DFT results

SrMg2 [Imma] by r²SCAN → energy above the ground-state hull 73 meV per atom, E_coh per atom 1.78 eV per atom, N(EF) 0.63 per eV per atom, unrenormalized Sommerfeld coefficient γ0 4.50 mJ/(mol K²), calculated density 2.28 g/cm^3
Ca3Mg2Pt3 [P63/mcm] by r²SCAN → energy above the ground-state hull 86 meV per atom, E_coh per atom 4.16 eV per atom, N(EF) 0.31 per eV per atom, unrenormalized Sommerfeld coefficient γ0 5.84 mJ/(mol K²), calculated density 7.20 g/cm^3, DFT+SOC formation energy -0.780 eV per atom
Ce3Pb5Sn2 [Cmmm] by r²SCAN → energy above the ground-state hull 0.0 meV per atom, E_coh per atom 3.83 eV per atom, N(EF) 0.55 per eV per atom, unrenormalized Sommerfeld coefficient γ0 13.0 mJ/(mol K²), calculated density 9.56 g/cm^3, DFT+SOC formation energy -0.603 eV per atom
YMg2AgAu4 [R-3m] by r²SCAN → energy above the ground-state hull 93 meV per atom, E_coh per atom 3.57 eV per atom, N(EF) 0.37 per eV per atom, unrenormalized Sommerfeld coefficient γ0 6.96 mJ/(mol K²), calculated density 11.03 g/cm^3, DFT+SOC formation energy -0.563 eV per atom
cubic perovskite BaNbO3 [Pm-3m] by PBEsol+DMFT → electronic heat capacity coefficient 4.400 mJ/(mol K²)
Na3Ce2PaS6 [C2/m] by r²SCAN → energy above the ground-state hull 32 meV per atom, E_coh per atom 4.89 eV per atom, N(EF) 0.50 per eV per atom, unrenormalized Sommerfeld coefficient γ0 14.2 mJ/(mol K²), calculated density 4.37 g/cm^3, DFT+SOC formation energy -1.931 eV per atom
LaPdAs2 [P4/nmm] by r²SCAN → energy above the ground-state hull 101 meV per atom, E_coh per atom 4.46 eV per atom, N(EF) 0.90 per eV per atom, unrenormalized Sommerfeld coefficient γ0 8.52 mJ/(mol K²), calculated density 7.48 g/cm^3
Ag9In4 with platinum occupying 14 out of 36 silver sites and bismuth occupying 2 out of 16 indium sites by r²SCAN (remark: it fails the test of stability) → volume change on formation from the elements -7.55 %, heat of formation -0.234 eV/atom, formation energy relative to competing phases 0.090 eV/atom
RuPtP [F-43m] by PBEsol+DMFT → electronic heat capacity coefficient 2.568 mJ/(mol K²)
MgCoIn4 [I4/mcm] by r²SCAN → energy above the ground-state hull 71 meV per atom, E_coh per atom 2.67 eV per atom, N(EF) 0.50 per eV per atom, unrenormalized Sommerfeld coefficient γ0 7.14 mJ/(mol K²), calculated density 7.05 g/cm^3
Mg3HfZr2N6 [C2/m] by r²SCAN → constant-volume heat capacity at 50 K 22 J/(mol K), constant-volume heat capacity at 100 K 78 J/(mol K), constant-volume heat capacity at 200 K 175 J/(mol K), constant-volume heat capacity at 298 K 228 J/(mol K), constant-volume heat capacity at 600 K 278 J/(mol K), constant-volume heat capacity at 1000 K 292 J/(mol K)
AgCr(PO4)2 [P-1] by r2SCAN+U → vibrational entropy at 50 K 14 J/(mol K), vibrational entropy at 100 K 49 J/(mol K), vibrational entropy at 200 K 127 J/(mol K), vibrational entropy at 298 K 198 J/(mol K), vibrational entropy at 600 K 360 J/(mol K), vibrational entropy at 1000 K 500 J/(mol K)
La3CoO6 [Cmc21] by r2SCAN+U → vibrational entropy at 50 K 19 J/(mol K), vibrational entropy at 100 K 67 J/(mol K), vibrational entropy at 200 K 165 J/(mol K), vibrational entropy at 298 K 242 J/(mol K), vibrational entropy at 600 K 400 J/(mol K), vibrational entropy at 1000 K 524 J/(mol K)
Ho5Ga3 [P4/ncc] by r²SCAN → energy above the ground-state hull 10 meV per atom, N(EF) 0.61 per eV per atom, unrenormalized Sommerfeld coefficient γ0 11.52 mJ/(mol K²), calculated density 8.59 g/cm^3
Ti4Zn3Sn [Pmma] by r²SCAN → energy above the ground-state hull 52 meV per atom, E_coh per atom 3.58 eV per atom, N(EF) 0.46 per eV per atom, unrenormalized Sommerfeld coefficient γ0 8.72 mJ/(mol K²), calculated density 6.43 g/cm^3, DFT+SOC formation energy -0.275 eV per atom
PdIrTe3 [Cmc21] by r²SCAN → energy above the ground-state hull 42 meV per atom, E_coh per atom 3.92 eV per atom, N(EF) 0.65 per eV per atom, unrenormalized Sommerfeld coefficient γ0 7.70 mJ/(mol K²), calculated density 9.65 g/cm^3, DFT+SOC formation energy -0.300 eV per atom
cesium hexachloroprotactinate(IV) (Cs2PaCl6) [Fm-3m] by r2SCAN+rVV10 → constant-volume heat capacity at 50 K 119.7 J/(mol K), constant-volume heat capacity at 100 K 171.9 J/(mol K), constant-volume heat capacity at 200 K 206.1 J/(mol K), constant-volume heat capacity at 298 K 215.1 J/(mol K), constant-volume heat capacity at 600 K 222.3 J/(mol K), constant-volume heat capacity at 1000 K 223.2 J/(mol K)
Cu3VO3 [P-3] by PET-MAD, harmonic, at constant volume, on a structure that the potential relaxed and DFT didn't → harmonic phonon heat capacity at 298 K calculated with a machine-learned potential 144.2 J/(mol K)
PdAgGa2 [C2/m] by PET-MAD, harmonic, at constant volume, on a structure that the potential relaxed and DFT didn't → harmonic phonon heat capacity at 298 K calculated with a machine-learned potential 96.4 J/(mol K)
BaLa8CoSi6O26 [P3] by r2SCAN+U, quasi-harmonic to first order, at constant pressure, with the electrons' part, if any → isobaric heat capacity Cp at 300 K from r2SCAN with a Hubbard U correction 781 J/(mol K)
Co7Ga [Fm-3m] by r²SCAN → energy above the ground-state hull 50 meV per atom, E_coh per atom 4.49 eV per atom, N(EF) 0.78 per eV per atom, unrenormalized Sommerfeld coefficient γ0 14.72 mJ/(mol K²), calculated density 8.96 g/cm^3
SrPbCu2O2S2 [P3m1] by PBEsol+DMFT → electronic heat capacity coefficient 12.912 mJ/(mol K²)
Ti7Nb3Ga3Sb3 [P-62m] by r²SCAN → energy above the ground-state hull 77 meV per atom, E_coh per atom 4.75 eV per atom, N(EF) 0.61 per eV per atom, unrenormalized Sommerfeld coefficient γ0 23.0 mJ/(mol K²), calculated density 7.00 g/cm^3, DFT+SOC formation energy -0.484 eV per atom
ZrMnSi [P4/nmm] by r²SCAN → energy above the ground-state hull 45 meV per atom, E_coh per atom 5.25 eV per atom, N(EF) 0.50 per eV per atom, unrenormalized Sommerfeld coefficient γ0 3.54 mJ/(mol K²), calculated density 5.94 g/cm^3